[r2SCAN+rVV10] C₃H₆N₂O (space group I4₁/a, no. 88): E_hull = 110 meV/atom, E_coh = 4.48 eV per atom, volumetric mass density = 1.55 g/cm³
[DFT (r2SCAN)] KTeOF₃ (space group P2₁, no. 4): E_hull = 84 meV/atom, E_coh = 3.64 eV per atom, volumetric mass density = 3.45 g/cm³, ΔHf (incl. SOC) = -2.202 eV per atom
[r2SCAN+rVV10] K2Zr7Cl18 (space group P-1): E_hull = 34 meV/atom, E_coh = 4.59 eV per atom, volumetric mass density = 3.40 g/cm³
[DFT (r2SCAN)] TaTlO₄ (space group P2/c, no. 13): E_hull = 0.0 meV/atom, E_coh = 5.72 eV per atom, volumetric mass density = 9.69 g/cm³, ΔHf (incl. SOC) = -2.135 eV per atom
[DFT (r2SCAN)] Sc₂Ba₃O₅Se (space group P4/mmm, no. 123): E_hull = 0.0 meV/atom, E_coh = 6.07 eV per atom, volumetric mass density = 5.47 g/cm³
[r2SCAN+U] SnCrO₄ (space group C2/m, no. 12): E_hull = 80 meV/atom, volumetric mass density = 5.99 g/cm³, ΔHf (incl. SOC) = -1.938 eV per atom
[r2SCAN+U] Mn₄CaSr₆O₁₃ (space group P2₁, no. 4): E_hull = 24 meV/atom, volumetric mass density = 4.98 g/cm³
[DFT (r2SCAN)] TlKO (space group C2/m, no. 12): E_hull = 0.0 meV/atom, E_coh = 3.03 eV per atom, volumetric mass density = 6.12 g/cm³, ΔHf (incl. SOC) = -1.080 eV per atom
[r2SCAN+rVV10] LiTlSnTe2 (space group C2/m): E_hull = 54 meV/atom, E_coh = 3.01 eV per atom, volumetric mass density = 6.15 g/cm³, ΔHf (incl. SOC) = -0.490 eV per atom
[DFT (r2SCAN)] ZrMgBi₂O₆ (space group R3, no. 146): E_hull = 48 meV/atom, E_coh = 5.21 eV per atom, volumetric mass density = 7.63 g/cm³, ΔHf (incl. SOC) = -2.219 eV per atom
[DFT (r2SCAN)] Ga₂Sr₂O₅ (space group Pbca, no. 61): E_hull = 0.0 meV/atom, E_coh = 5.20 eV per atom, volumetric mass density = 5.08 g/cm³
[DFT (r2SCAN)] SrSn(AsO4)2 (space group C2/m): E_hull = 15 meV/atom, E_coh = 4.70 eV per atom, volumetric mass density = 4.69 g/cm³, ΔHf (incl. SOC) = -1.900 eV per atom
[r2SCAN+rVV10] CH₃Br (space group Cmc2₁, no. 36): E_hull = 44 meV/atom, E_coh = 3.43 eV per atom, volumetric mass density = 2.49 g/cm³
[DFT (r2SCAN)] apatite-type V₃Sr₅O₁₂Br: E_hull = 0.0 meV/atom, E_coh = 5.89 eV per atom, volumetric mass density = 4.25 g/cm³
[r2SCAN+rVV10] C₁₃H₁₃NO₂ (space group Cc, no. 9): E_hull = 212 meV/atom, E_coh = 4.99 eV per atom, volumetric mass density = 1.48 g/cm³
[DFT (r2SCAN)] Sn₂MgO₃ (space group Pnma, no. 62): E_hull = 101 meV/atom, E_coh = 4.62 eV per atom, volumetric mass density = 5.47 g/cm³, ΔHf (incl. SOC) = -1.823 eV per atom